Within PET-OMat-S (machine-learned potential), Ru2Ti2CN (Pm, no. 6) is found to have a lowest q = 0 optical phonon frequency ν_opt (minus sign if imaginary) of 152.1 1/cm.

GaAlN2 (C2/m) was studied in PBEsol, where its θ_D^el equals 690.2 K.

Within SevenNet-0 (machine-learned potential), Hf4MoSi3 (I4/mcm, no. 140) (biaxially strained by +1.6% in the (110) plane) is found to have a strain-induced change in total energy of 5.980 meV atom⁻¹ and a half-trace of the in-plane stress tensor (compression negative) of 3.470 GPa.

HfS3(001) covered by LiB3O5(100) was studied in r2SCAN+rVV10, where its work per unit area to separate the interface into two free surfaces equals 0.26 J/m2, its shortest distance across the interface equals 3.10 angstrom and its interface dipole potential step ΔV equals 0.21 eV.

Ba2Rh2Zn (R-3m, no. 166) (biaxially strained by -2.4% in the (0001) plane) was studied in HISS, where its lowest q = 0 optical phonon frequency ν_opt (minus sign if imaginary) equals 25.75 1/cm.

α-MgCl2 (R-3m, no. 166) was studied in r2SCAN+D3(BJ), where its a equals 3.608 angstrom, its unit-cell edge length c equals 17.42 angstrom, its theoretical density equals 2.415 g/cm^3 and its avg. NN distance r_NN equals 2.491 angstrom. In the lab, it shows a = 3.632, c = 17.795 Å (chloromagnesite, 298 K, X-ray diffraction) and a density of 2.325 g/cm³ (298 K).

Within r2SCAN, Ca2AgFeO3Se (P4/nmm, no. 129) is found to have an avg. spin mag. moment per Fe (own + induced) of 4.7 Bohr magnetons.

Rb2Np2S5 (Cmce, no. 64) was studied in r2SCAN+rVV10, where its average atomic basin volume of rubidium from Bader analysis equals 27.4 Å³, its average atomic basin volume of neptunium from Bader analysis equals 18.5 Å³ and its average atomic basin volume of sulfur from Bader analysis equals 27.9 Å³.

TiTaRe2 (R-3m, no. 166) (gap: HSE06, wavelength: 365, period: 100, width: 27, height: 150) was studied in Meep, on r2SCAN, where its WGP extinction ratio at 365 nm equals 52.5 dB and its 365 nm transmittance as a wire-grid polarizer equals 65 %.

Sn2TeSe3 (Pm, no. 6) was studied in r2SCAN+SOC, where its valence-band spin splitting equals 15 meV, its coefficient α of the SOC-induced valence-band spin splitting equals 0.64 eV Å and its spin-orbit-induced spin splitting in the conduction band equals 20 meV.

YMgCrS4 (Imma) (at 600 K) was studied in r2SCAN, where its phononic part of the thermal conductivity equals 4.1 W/(m·K), its lattice thermal conductivity without isotope scattering equals 4.1 W/(m·K), its κ_L at 100 nm grain size equals 2.6 W/(m·K), its lattice component of thermal diffusivity equals 2.2 mm²/s, its constant-volume volumetric heat capacity ρc_v equals 1.86 MJ/(m³ K) and its C_v-weighted anharmonic phonon linewidth as % of frequency equals 2.4.

V3Co on amorphous SiO2 was studied in r2SCAN (remark: a learned potential made the glass), where its effective work function of the metal on the dielectric equals 4.053 eV, its work function Φ of the detached electrode equals 3.962 eV and its unrelaxed work of adhesion equals 2.339 J/m2.